Calculated properties

| Formula | Symmetry | Functional | Result |
|---|---|---|---|
| LuHfCN | No. 123 | r2SCAN | conventional cell volume 51.28 Å³; number of formula units Z 1 |
| MgHgCdS3 | Imm2 | PBEsol | unit-cell volume 289.8 Å³; number of atoms in the cell 12 |
| AuCuO | No. 63 | r2SCAN | cell volume 184.6 Å³; number of atoms in the cell 12; volume per atom 15.38 Å³ |
| CuGe15Te8Se8 | No. 1 | r2SCAN | conventional cell volume (32 atoms) 836.5 Å³ |
| LaIr3Ge2 | No. 191 | r2SCAN | conventional cell volume 106.2 Å³; number of formula units Z 1 |
| NaO | P42/mmc | r2SCAN | volume of the conventional unit cell (4 atoms) 63.88 Å³ |
| ZnSiAsP | No. 24 | mBEEF | conventional cell volume (16 atoms) 321.9 Å³ |
| c-HfO2 | - | r2SCAN | cell volume 129.4 Å³; number of atoms in the cell 12 |